HfTa2WC4 (space group Pmm2) | PET-OMAD-S (machine-learned potential) | unit cell volume: 88.25 Å³ | number of atoms in the cell: 8 | volume per atom: 11.03 Å³